Simulation summary

Within r²SCAN, SnO$_{2}$ (space group Fddd) is found to have a conventional cell volume of 1103 Å³ and a number of atoms in the cell of 48.
Within AM05, La$_{2}$B$_{4}$O$_{8}$BrCl (space group P1) is found to have a conventional cell volume of 219.5 Å³ and a number of formula units Z of 1.
CaHg$_{3}$BrF (space group P4/nmm) was studied in r²SCAN, where its conventional cell volume (12 atoms) equals 301.0 Å³ and its volume per atom equals 25.08 Å³.
Y4ScAl5 (space group P4/mmm) was studied in HSE06, where its conventional cell volume equals 224.2 Å³ and its number of atoms in the cell equals 10.
MgO (space group P6$_{3}$mc) was studied in SevenNet-l3i5 (machine-learned potential), where its conventional cell volume equals 98.34 Å³, its number of atoms in the cell equals 8 and its volume per atom equals 12.29 Å³.
Within r²SCAN, CaHSCl (space group P6$_{3}$mc) is found to have a conventional cell volume (8 atoms) of 191.4 Å³.
Within r²SCAN, Ti3CuO (space group Cmcm) is found to have a conventional cell volume of 259.4 Å³ and a number of atoms in the cell of 20.
Within PET-OMat-S (machine-learned potential), Ag5PdSn2 (space group Pmm2) is found to have a conventional cell volume of 150.8 Å³ and a number of atoms in the cell of 8.
Mg$_{3}$Ge$_{2}$O$_{5}$(OH)$_{4}$ (space group P31m) was studied in HSE06+D3, where its conventional cell volume (Z = 1) equals 184.5 Å³.
NbO$_{2}$Cl (space group P4/n) was studied in r²SCAN, where its conventional cell volume equals 657.3 Å³ and its number of formula units Z equals 8.
Na$_{2}$LiAu$_{3}$C$_{6}$ (space group R32) was studied in HISS, where its conventional cell volume (hexagonal axes, 36 atoms) equals 715.8 Å³ and its volume per atom equals 19.88 Å³.
chalcopyrite MgSiP2 (space group I-42d) was studied in r2SCAN-L, where its conventional cell volume equals 330.4 Å³, its number of formula units Z equals 4 and its volume per atom equals 20.65 Å³.